Calculated properties

Q: What does DFT-r2SCAN give for Cr2FeIrN (Pmm2)?
A: The formation energy relative to the convex hull is 182 meV/atom, the E<sub>coh</sub> per atom is 4.98 eV atom⁻¹, the density of states at the Fermi level is 0.59 per eV per atom, the bare electronic specific heat coefficient γ is 6.95 mJ/(mol K²), the theoretical density is 10.36 g/cc and the formation energy E<sub>f</sub> calculated with spin–orbit coupling (SOC) is -0.270 eV atom⁻¹.

Task: estimate the DFT-r2SCAN result for Y3RhC4 (Immm).
Answer: formation energy relative to the convex hull 83 meV/atom, E<sub>coh</sub> per atom 6.48 eV atom⁻¹, density of states at the Fermi level 0.42 per eV per atom, bare electronic specific heat coefficient γ 8.00 mJ/(mol K²) and theoretical density 6.22 g/cc

Q: What does DFT-r2SCAN give for Zr2Bi (C2/m)?
A: The formation energy relative to the convex hull is 49 meV/atom, the E<sub>coh</sub> per atom is 4.92 eV atom⁻¹, the density of states at the Fermi level is 0.46 per eV per atom, the bare electronic specific heat coefficient γ is 3.21 mJ/(mol K²), the theoretical density is 8.88 g/cc and the formation energy E<sub>f</sub> calculated with spin–orbit coupling (SOC) is -0.339 eV atom⁻¹.

Task: estimate the DFT-r2SCAN result for FeMgPt<sub>2</sub> (#123).
Answer: formation energy relative to the convex hull 31 meV/atom, E<sub>coh</sub> per atom 5.03 eV atom⁻¹, density of states at the Fermi level 0.24 per eV per atom, bare electronic specific heat coefficient γ 2.24 mJ/(mol K²), theoretical density 13.18 g/cc and formation energy E<sub>f</sub> calculated with spin–orbit coupling (SOC) -0.573 eV atom⁻¹

Q: What does r²SCAN+rVV10 give for CuNb<sub>2</sub>Te<sub>4</sub> (#156)?
A: The formation energy relative to the convex hull is 49 meV/atom, the E<sub>coh</sub> per atom is 4.38 eV atom⁻¹, the density of states at the Fermi level is 0.48 per eV per atom, the bare electronic specific heat coefficient γ is 7.91 mJ/(mol K²), the theoretical density is 7.23 g/cc and the formation energy E<sub>f</sub> calculated with spin–orbit coupling (SOC) is -0.413 eV atom⁻¹.

Task: estimate the DFT-r2SCAN result for Zr3NbGa2C2 (P3m1).
Answer: formation energy relative to the convex hull 43 meV/atom, E<sub>coh</sub> per atom 6.32 eV atom⁻¹, density of states at the Fermi level 0.37 per eV per atom, bare electronic specific heat coefficient γ 6.88 mJ/(mol K²) and theoretical density 6.75 g/cc

Q: What does DFT-r2SCAN give for Si<sub>2</sub>Te<sub>2</sub>Zr<sub>5</sub> (#64)?
A: The formation energy relative to the convex hull is 0.0 meV/atom, the E<sub>coh</sub> per atom is 5.68 eV atom⁻¹, the density of states at the Fermi level is 0.32 per eV per atom, the bare electronic specific heat coefficient γ is 6.84 mJ/(mol K²), the theoretical density is 6.75 g/cc and the formation energy E<sub>f</sub> calculated with spin–orbit coupling (SOC) is -0.976 eV atom⁻¹.

Q: What does DFT-r2SCAN give for H<sub>5</sub>Pu<sub>2</sub> (#141)?
A: The formation energy relative to the convex hull is 8 meV/atom, the E<sub>coh</sub> per atom is 3.20 eV atom⁻¹, the density of states at the Fermi level is 0.44 per eV per atom, the bare electronic specific heat coefficient γ is 7.28 mJ/(mol K²), the theoretical density is 10.8 g/cc and the formation energy E<sub>f</sub> calculated with spin–orbit coupling (SOC) is -0.589 eV atom⁻¹.

Q: What does DFT-r2SCAN give for SrPt2Ga2 (I4/mmm)?
A: The formation energy relative to the convex hull is 35 meV/atom, the E<sub>coh</sub> per atom is 4.67 eV atom⁻¹, the density of states at the Fermi level is 0.47 per eV per atom, the bare electronic specific heat coefficient γ is 5.55 mJ/(mol K²), the theoretical density is 10.21 g/cc and the formation energy E<sub>f</sub> calculated with spin–orbit coupling (SOC) is -0.875 eV atom⁻¹.

Task: estimate the DFT-r2SCAN result for As<sub>2</sub>IrMg<sub>2</sub>Ni (#72).
Answer: formation energy relative to the convex hull 91 meV/atom, E<sub>coh</sub> per atom 3.94 eV atom⁻¹, density of states at the Fermi level 0.36 per eV per atom, bare electronic specific heat coefficient γ 5.16 mJ/(mol K²), theoretical density 7.64 g/cc and formation energy E<sub>f</sub> calculated with spin–orbit coupling (SOC) -0.447 eV atom⁻¹

Q: What does r²SCAN+rVV10 give for AsBa<sub>4</sub>I<sub>2</sub>Se (#10)?
A: The formation energy relative to the convex hull is 0.0 meV/atom, the E<sub>coh</sub> per atom is 4.10 eV atom⁻¹, the density of states at the Fermi level is 0.32 per eV per atom, the bare electronic specific heat coefficient γ is 6.00 mJ/(mol K²), the theoretical density is 5.01 g/cc and the formation energy E<sub>f</sub> calculated with spin–orbit coupling (SOC) is -1.894 eV atom⁻¹.

Task: estimate the DFT-r2SCAN result for Al<sub>9</sub>Ca<sub>2</sub>Y (#166).
Answer: formation energy relative to the convex hull 33 meV/atom, E<sub>coh</sub> per atom 3.69 eV atom⁻¹, density of states at the Fermi level 0.46 per eV per atom, bare electronic specific heat coefficient γ 13.2 mJ/(mol K²) and theoretical density 2.86 g/cc

Q: What does DFT-r2SCAN give for AgMg<sub>5</sub>Zn<sub>4</sub> (#123)?
A: The formation energy relative to the convex hull is 52 meV/atom, the E<sub>coh</sub> per atom is 1.83 eV atom⁻¹, the density of states at the Fermi level is 0.28 per eV per atom, the bare electronic specific heat coefficient γ is 6.6 mJ/(mol K²) and the theoretical density is 4.66 g/cc.

Q: What does DFT-r2SCAN give for Cu2Ag2Au3Zn4 (P-3m1)?
A: The formation energy relative to the convex hull is 99 meV/atom, the E<sub>coh</sub> per atom is 2.76 eV atom⁻¹, the density of states at the Fermi level is 0.27 per eV per atom, the bare electronic specific heat coefficient γ is 7.0 mJ/(mol K²), the theoretical density is 11.54 g/cc and the formation energy E<sub>f</sub> calculated with spin–orbit coupling (SOC) is -0.067 eV atom⁻¹.

Q: What does DFT-r2SCAN give for ordered In<sub>0.5</sub>Ga<sub>0.5</sub>Sn (#123)?
A: The formation energy relative to the convex hull is 184 meV/atom, the E<sub>coh</sub> per atom is 2.76 eV atom⁻¹, the density of states at the Fermi level is 0.47 per eV per atom, the bare electronic specific heat coefficient γ is 2.22 mJ/(mol K²), the theoretical density is 6.99 g/cc and the formation energy E<sub>f</sub> calculated with spin–orbit coupling (SOC) is 0.187 eV atom⁻¹.

Q: What does DFT-r2SCAN give for Mg<sub>2</sub>NSb (#166)?
A: The formation energy relative to the convex hull is 35 meV/atom, the E<sub>coh</sub> per atom is 3.35 eV atom⁻¹, the density of states at the Fermi level is 0.10 per eV per atom, the bare electronic specific heat coefficient γ is 0.96 mJ/(mol K²), the theoretical density is 4.59 g/cc and the formation energy E<sub>f</sub> calculated with spin–orbit coupling (SOC) is -0.664 eV atom⁻¹.

Q: What does r²SCAN+rVV10 give for Ba<sub>6</sub>PtSb<sub>2</sub> (#189)?
A: The formation energy relative to the convex hull is 94 meV/atom, the E<sub>coh</sub> per atom is 3.67 eV atom⁻¹, the density of states at the Fermi level is 0.89 per eV per atom, the bare electronic specific heat coefficient γ is 18.81 mJ/(mol K²), the theoretical density is 5.98 g/cc and the formation energy E<sub>f</sub> calculated with spin–orbit coupling (SOC) is -0.880 eV atom⁻¹.

Task: estimate the DFT-r2SCAN result for CuNiSc<sub>2</sub> (#123).
Answer: formation energy relative to the convex hull 3 meV/atom, E<sub>coh</sub> per atom 4.52 eV atom⁻¹, density of states at the Fermi level 0.73 per eV per atom, bare electronic specific heat coefficient γ 6.84 mJ/(mol K²) and theoretical density 5.42 g/cc

Q: What does DFT-r2SCAN give for Ga<sub>5</sub>NbTi<sub>6</sub> (#71)?
A: The formation energy relative to the convex hull is 61 meV/atom, the E<sub>coh</sub> per atom is 4.51 eV atom⁻¹, the density of states at the Fermi level is 0.66 per eV per atom, the bare electronic specific heat coefficient γ is 18.7 mJ/(mol K²) and the theoretical density is 6.36 g/cc.

Q: What does DFT-r2SCAN give for Al<sub>6</sub>HfNi<sub>6</sub> (#71)?
A: The formation energy relative to the convex hull is 86 meV/atom, the E<sub>coh</sub> per atom is 4.88 eV atom⁻¹, the density of states at the Fermi level is 0.49 per eV per atom, the bare electronic specific heat coefficient γ is 14.9 mJ/(mol K²), the theoretical density is 6.87 g/cc and the formation energy E<sub>f</sub> calculated with spin–orbit coupling (SOC) is -0.589 eV atom⁻¹.

Q: What does DFT-r2SCAN give for ordered YPt<sub>2</sub>Ga<sub>1.5</sub>Al<sub>0.5</sub> (#115)?
A: The formation energy relative to the convex hull is 28 meV/atom, the E<sub>coh</sub> per atom is 5.40 eV atom⁻¹, the density of states at the Fermi level is 0.55 per eV per atom, the bare electronic specific heat coefficient γ is 6.55 mJ/(mol K²), the theoretical density is 10.89 g/cc and the formation energy E<sub>f</sub> calculated with spin–orbit coupling (SOC) is -1.076 eV atom⁻¹.

Q: What does DFT-r2SCAN give for Zr3AsN (Cmcm)?
A: The formation energy relative to the convex hull is 0.0 meV/atom, the E<sub>coh</sub> per atom is 6.40 eV atom⁻¹, the density of states at the Fermi level is 0.31 per eV per atom, the bare electronic specific heat coefficient γ is 3.65 mJ/(mol K²) and the theoretical density is 7.21 g/cc.

Task: estimate the DFT-r2SCAN result for AlNi<sub>12</sub>Si<sub>3</sub> (#123).
Answer: formation energy relative to the convex hull 0.0 meV/atom, E<sub>coh</sub> per atom 5.02 eV atom⁻¹, density of states at the Fermi level 0.57 per eV per atom, bare electronic specific heat coefficient γ 21.4 mJ/(mol K²) and theoretical density 8.03 g/cc

Q: What does DFT-r2SCAN give for Gd3Ni6Si2 (Im-3m)?
A: The formation energy relative to the convex hull is 0.0 meV/atom, the E<sub>coh</sub> per atom is 5.07 eV atom⁻¹, the density of states at the Fermi level is 0.32 per eV per atom, the bare electronic specific heat coefficient γ is 8.4 mJ/(mol K²) and the theoretical density is 8.69 g/cc.

Task: estimate the DFT-r2SCAN result for Au<sub>2</sub>La<sub>3</sub>Pd<sub>4</sub> (#12).
Answer: formation energy relative to the convex hull 49 meV/atom, E<sub>coh</sub> per atom 4.73 eV atom⁻¹, density of states at the Fermi level 0.47 per eV per atom, bare electronic specific heat coefficient γ 9.99 mJ/(mol K²), theoretical density 9.92 g/cc and formation energy E<sub>f</sub> calculated with spin–orbit coupling (SOC) -0.837 eV atom⁻¹

Task: estimate the DFT-r2SCAN result for Fe3Pd6Cu2 (C2/m).
Answer: formation energy relative to the convex hull 54 meV/atom, E<sub>coh</sub> per atom 4.33 eV atom⁻¹, density of states at the Fermi level 0.53 per eV per atom, bare electronic specific heat coefficient γ 13.6 mJ/(mol K²) and theoretical density 10.27 g/cc

Q: What does DFT-r2SCAN give for Pt<sub>4</sub>Si<sub>4</sub>Sr (#97)?
A: The formation energy relative to the convex hull is 0.0 meV/atom, the E<sub>coh</sub> per atom is 5.67 eV atom⁻¹, the density of states at the Fermi level is 0.14 per eV per atom, the bare electronic specific heat coefficient γ is 2.97 mJ/(mol K²), the theoretical density is 9.97 g/cc and the formation energy E<sub>f</sub> calculated with spin–orbit coupling (SOC) is -0.850 eV atom⁻¹.

Task: estimate the r²SCAN+U result for Ba<sub>2</sub>Cu<sub>2</sub>Eu<sub>2</sub>O<sub>11</sub>Ti<sub>2</sub> (#123).
Answer: formation energy relative to the convex hull 8 meV/atom, density of states at the Fermi level 0.31 per eV per atom, bare electronic specific heat coefficient γ 13.7 mJ/(mol K²) and theoretical density 6.79 g/cc

Task: estimate the DFT-r2SCAN result for Ca<sub>6</sub>PdPt<sub>5</sub> (#65).
Answer: formation energy relative to the convex hull 39 meV/atom, E<sub>coh</sub> per atom 4.64 eV atom⁻¹, density of states at the Fermi level 0.22 per eV per atom, bare electronic specific heat coefficient γ 6.2 mJ/(mol K²), theoretical density 8.75 g/cc and formation energy E<sub>f</sub> calculated with spin–orbit coupling (SOC) -0.830 eV atom⁻¹

Task: estimate the DFT-r2SCAN result for Co<sub>2</sub>NiSc<sub>4</sub> (#166).
Answer: formation energy relative to the convex hull 94 meV/atom, E<sub>coh</sub> per atom 4.54 eV atom⁻¹, density of states at the Fermi level 0.55 per eV per atom, bare electronic specific heat coefficient γ 9.03 mJ/(mol K²) and theoretical density 4.95 g/cc

Q: What does DFT-r2SCAN give for CGe<sub>2</sub>Mn<sub>2</sub>Zr<sub>2</sub> (#139)?
A: The formation energy relative to the convex hull is 17 meV/atom, the E<sub>coh</sub> per atom is 5.36 eV atom⁻¹, the density of states at the Fermi level is 0.45 per eV per atom, the bare electronic specific heat coefficient γ is 7.42 mJ/(mol K²) and the theoretical density is 6.89 g/cc.

Task: estimate the DFT-r2SCAN result for HNPa<sub>2</sub>Se<sub>2</sub> (#72).
Answer: formation energy relative to the convex hull 14 meV/atom, E<sub>coh</sub> per atom 5.74 eV atom⁻¹, density of states at the Fermi level 0.29 per eV per atom, bare electronic specific heat coefficient γ 4.08 mJ/(mol K²), theoretical density 9.77 g/cc and formation energy E<sub>f</sub> calculated with spin–orbit coupling (SOC) -1.592 eV atom⁻¹